DFT results

Sc3CoPt2 in Cmmm by r2SCAN meta-GGA => fractional change in magnetic moment per fractional change in volume 1.26, bulk modulus under hydrostatic loading 134 GPa
La6IrTe2 in P-62m by r²SCAN+rVV10 => fractional change in magnetic moment per fractional change in volume 5.49, bulk modulus under hydrostatic loading 52.6 GPa
MgTiAl2 in P4/mmm by r2SCAN meta-GGA => fractional change in magnetic moment per fractional change in volume 6.90, bulk modulus under hydrostatic loading 87.9 GPa
barium strontium aluminum germanide Ba2SrAlGe2 in Ibam by r2SCAN meta-GGA => fractional change in magnetic moment per fractional change in volume 0.51, bulk modulus under hydrostatic loading 26.7 GPa
MgZrCoIr intermetallic in F-43m by r2SCAN meta-GGA => fractional change in magnetic moment per fractional change in volume 1.86, bulk modulus under hydrostatic loading 146 GPa
FeNi2Zn in P4/mmm by r2SCAN meta-GGA => fractional change in magnetic moment per fractional change in volume 0.61, bulk modulus under hydrostatic loading 176 GPa
silver copper manganese oxide AgCu3Mn4O12 in Im-3 by r²SCAN+U => fractional change in magnetic moment per fractional change in volume 0.72, bulk modulus under hydrostatic loading 205 GPa
nickel palladium oxide NiPdO3 in Imm2 by r²SCAN+U => fractional change in magnetic moment per fractional change in volume 0.03, bulk modulus under hydrostatic loading 156 GPa
Eu5Rh2 intermetallic in C2/c by r2SCAN meta-GGA => fractional change in magnetic moment per fractional change in volume 0.00, bulk modulus under hydrostatic loading 34.8 GPa
Ti5In6 intermetallic in Immm by r2SCAN meta-GGA => fractional change in magnetic moment per fractional change in volume 3.93, bulk modulus under hydrostatic loading 84.9 GPa
yttrium manganese carbide Y2MnC2 in Pnma by r2SCAN meta-GGA => fractional change in magnetic moment per fractional change in volume 4.52, bulk modulus under hydrostatic loading 111 GPa
MnFeB in Cmcm by r2SCAN meta-GGA => fractional change in magnetic moment per fractional change in volume 1.16, bulk modulus under hydrostatic loading 196 GPa
iron tantalum sulfide FeTa4S8 in P6_3/mmc by r2SCAN meta-GGA => fractional change in magnetic moment per fractional change in volume 0.31, bulk modulus under hydrostatic loading 72.6 GPa
Cr3FeAl2 intermetallic in P4mm by r2SCAN meta-GGA => fractional change in magnetic moment per fractional change in volume 1.54, bulk modulus under hydrostatic loading 122 GPa
La6CuIn2 intermetallic in P-62m by r2SCAN meta-GGA => fractional change in magnetic moment per fractional change in volume 3.72, bulk modulus under hydrostatic loading 34.7 GPa
copper manganese tin sulfide CuMnSnS4 in Imma by r2SCAN meta-GGA => fractional change in magnetic moment per fractional change in volume 0.55, bulk modulus under hydrostatic loading 80.6 GPa
barium copper rhodium fluoride Ba2Cu3RhF12 in R-3m by r2SCAN meta-GGA => fractional change in magnetic moment per fractional change in volume 0.01, bulk modulus under hydrostatic loading 49.9 GPa
MnSbF2 in R-3m by r²SCAN+U+rVV10 => fractional change in magnetic moment per fractional change in volume -0.02, bulk modulus under hydrostatic loading 20.1 GPa
HfCo2Ni intermetallic in P4/mmm by r2SCAN meta-GGA => fractional change in magnetic moment per fractional change in volume 1.40, bulk modulus under hydrostatic loading 173 GPa
Ti2CuSb3 in P-4m2 by r2SCAN meta-GGA => fractional change in magnetic moment per fractional change in volume 1.22, bulk modulus under hydrostatic loading 100 GPa
manganese aluminum carbide Mn3AlC in Pm-3m by r2SCAN meta-GGA => fractional change in magnetic moment per fractional change in volume 1.02, bulk modulus under hydrostatic loading 116 GPa
Sr2NiRh2 intermetallic in Cmce by r2SCAN meta-GGA => fractional change in magnetic moment per fractional change in volume 2.35, bulk modulus under hydrostatic loading 67.0 GPa
MnGaAl3 in Imma by r2SCAN meta-GGA => fractional change in magnetic moment per fractional change in volume 2.30, bulk modulus under hydrostatic loading 83.8 GPa
W2NiIr9 intermetallic in P4/mmm by r2SCAN meta-GGA => fractional change in magnetic moment per fractional change in volume 3.68, bulk modulus under hydrostatic loading 347 GPa